DFT results

Calculations on ZrSnS4 (P2/m) with HSE06+D3 yield a net magnetic moment of 0.00 μB/atom.
Calculations on Be14Cu3Y2 (R3m, #160) with DFT-PBE yield a shear modulus of 90 GPa and a Young's modulus of 213 GPa.